YSe2F [Cmcm]; r²SCAN+rVV10; unit cell volume (Z = 4): 335.7 Å³
BiTe2Br4 [P-1]; HSE06+D3; unit cell volume: 512.2 Å³; number of atoms in the cell: 14